Computed values

DD-r2SCANH run on dehydroxylated pyrophyllite (Al2Si4O11) (P-1), ε_[010] = +1.5%, uniaxial finished: theoretical band gap = 8.79 eV
DFT (r2SCAN) run on V14MoRu (P4/mmm) finished: elastic constant (C11) = 305 GPa, elastic constant (C12) = 135 GPa, elastic constant (C13) = 138 GPa, elastic constant (C33) = 294 GPa
hybrid DFT (HSE06) run on K2Os3WO12 (Cm) finished: theoretical band gap = 0.68 eV
r2SCAN with HSE06 band edges run on cotunnite-type calcium difluoride, S_{F} center, Wyckoff position 4c at (0.48, 0.25, 0.84) (remark: further charges may be stable) finished: zero phonon line (electron capture at charge 0) = 5.37 eV, relaxation energy (electron capture at charge 0) = 1.43 eV, mean phonon energy (electron capture at charge 0) = 48 meV, lower bound on the Huang Rhys factor (electron capture at charge 0) = 29.8, classical barrier to nonradiative capture (electron capture at charge 0) = 2.70 eV, emission peak if radiative (electron capture at charge 0) = 3.94 eV
DFT (r2SCAN) run on Zr5TaSi4 (P4/m), (211) face finished: surface energy = 2.10 J/m2
r2SCAN+rVV10 run on CuInTeS (Cc), evaluated at temperature T = 300 K finished: lattice thermal conductivity (a) = 5.9 W/(m K), lattice thermal conductivity (b) = 5.3 W/(m K), lattice thermal conductivity (c) = 6.3 W/(m K)
r2SCAN+rVV10 run on Pd2B (010) (Pnnm) on YF3 (010) (Pnma), coincidence cell 2 finished: shortest distance across = 2.45 Å, interface dipole = 0.327 eV
DFT-LDA run on FeIr3Ga2 (P4/mmm) finished: net moment = 0.65 μB/atom
r2SCAN with HSE06 band edges run on YVO4 (I41/amd), interstitial V (remark: further charges may be stable) finished: zero phonon line (electron capture at charge +3) = 2.39 eV, relaxation energy (electron capture at charge +3) = 0.63 eV, mean phonon energy (electron capture at charge +3) = 70 meV, lower bound on the Huang Rhys factor (electron capture at charge +3) = 9.0, emission peak if radiative (electron capture at charge +3) = 1.77 eV
DFT (r2SCAN) run on ZrTiCN (R3m) finished: field gradient Vzz (Zr) = 0.02 ×10²¹ V/m², field gradient Vzz (Ti) = 0.02 ×10²¹ V/m², field gradient Vzz (C) = 0.07 ×10²¹ V/m², field gradient's asymmetry (C) = 0.00, field gradient Vzz (N) = -0.30 ×10²¹ V/m², field gradient's asymmetry (N) = 0.00
a learned potential run on non-crystalline silicon magnesium oxynitride (Si0.93Mg0.07O1.31N0.414) finished: density = 2.521 g/cm³, number density = 75.770 atoms/nm³, mean coordination of the cations = 4.041
DFT (r2SCAN) run on Sr3CaIr2O9 (P-3m1) (remark: the magnetic order is undecided) finished: largest atomic moment = 0.82 μB, magnetisation = 0.00 T, size of the spin polarisation at Fermi level = 0.00 %, lead of parallel spins over the best other order = -6 meV per magnetic atom
DFT (r2SCAN) run on Sc2FeRh5B2 (P4/mbm), (100) face, terminated by a half layer of Sc over Rh and, on the other side, terminated by a half layer of Sc over B finished: mean surface energy = 2.46 J/m², mean tensile surface stress averaged over directions = 2.0 N/m
r2SCAN with spin–orbit coupling run on perovskite calcium hafnium sulfide, electrons finished: highest power factor over relaxation time (300 K) = 22 ×10¹⁰ W/(m K² s), highest power factor over relaxation time (600 K) = 49 ×10¹⁰ W/(m K² s), highest power factor over relaxation time (900 K) = 70 ×10¹⁰ W/(m K² s)
r2SCAN with spin–orbit coupling run on MgGaF5 (P212121) finished: r2SCAN gap with the coupling = 6.61 eV
DFT (r2SCAN) run on CdZn4Se5 (I-4m2), (001) face, terminated by a half layer of Zn over Se, Zn, Se and Cd, from the bulk band edges finished: surface electron affinity = 4.09 eV
DFT (r2SCAN) run on Tl2Ag2US4 (C2/m) finished: magnetisation = 0.11 T
r2SCAN with the coupling to phonons run on Ti4BN2 (Cmcm) finished: Sommerfeld coefficient γ in r2SCAN, with any correction for spin-orbit coupling = 7.32 mJ/(mol K²)
DFT (PBEsol) run on V4FeMo3 (Fmmm) finished: density of states within about 0.2 eV of the Fermi level = 0.744 states/eV per atom, shear modulus (Hill average) = 94.39 GPa, Young's modulus (Hill average) = 250.7 GPa, Poisson's ratio (Hill average) = 0.328, longitudinal speed of sound in a polycrystal = 6.598 km/s, transverse speed of sound in a polycrystal = 3.338 km/s
DFT (r2SCAN) run on Cu3ScO3 (P2/c) finished: density = 5.44 g/cm³, energy above competing phases = 67 meV/atom, cohesive energy = 5.10 eV/atom
DFT (r2SCAN) run on GaBP2 (P3m1), +0.8% biaxial strain in the (11-20) plane finished: energy relative to the unstrained cell = 1.844 meV/atom, mean in-plane stress, positive in tension = 2.338 GPa
DFT (r2SCAN) run on BiTiS2 (P2/c) finished: elastic constant (C44) = 38.8 GPa, elastic constant (C55) = 17.2 GPa, elastic constant (C66) = 7.6 GPa, elastic constant (C15) = 24.5 GPa, elastic constant (C25) = -2.4 GPa, elastic constant (C35) = -15.6 GPa
DFT (r2SCAN) run on BaP2B2O7 (R-3m) finished: lowest optical phonon at the zone centre (negative if imaginary) = 88.13 cm⁻¹, mean lattice thermal conductivity at 300 K = 7.517 W/(m K), lattice thermal conductivity across the c axis at 300 K = 10.13 W/(m K), lattice thermal conductivity along the c axis at 300 K = 2.300 W/(m K), mean lattice thermal conductivity at 300 K with a single isotope of each element = 7.540 W/(m K)
TASK run on In2Ga2STe3 (P3m1), -3% equibiaxial strain in (0001) finished: theoretical band gap = 1.55 eV
r2SCAN+rVV10 run on monolayer MoS2 on Pt(111) finished: unrelaxed work of separation = 1.10 J/m², spacing = 2.39 Å, work function of the contact = 5.85 eV, change of vacuum level on adding the sheet = -0.760 eV
DFT (r2SCAN) run on Lu3Pd2In3 (P-62m) finished: density = 10.18 g/cm³, energy above competing phases = 13 meV/atom, cohesive energy = 4.33 eV/atom, states at Fermi level = 0.50 per eV per atom
HSE06 with spin-orbit coupling where it matters, averaged at 300 K, over all directions run on Mg2SnGeP4 (I-4) finished: mean hole mass in HSE06 = 0.61 mₑ
r2SCAN+U+rVV10 run on MnF5 (Pnma) finished: mean Bader charge (Mn) = 2.35 e, mean Bader charge (F) = -0.47 e
DFT (r2SCAN) run on Hf2Fe5B4 (Fmmm) finished: states at the Fermi level per eV per atom of its element (Hf 5d) = 0.45, states at the Fermi level per eV per atom of its element (Fe 3d) = 0.73, states at the Fermi level per eV per atom of its element (B 2p) = 0.12
r2SCAN+rVV10 run on BaHI (001) (P4/nmm) on Ta2O5 (110) (C2/c) finished: work of separation = 0.317 J/m², shortest distance across = 2.99 Å, interface dipole = -0.744 eV
DFT-LDA run on Sc3CoCu2 (Cmmm), (010) face, 20.2-Å-thick slab finished: net moment = 0.00 μB/atom
r2SCAN+U run on KCoMn2O6 (Cmcm) finished: energy of formation = -1.81 eV/atom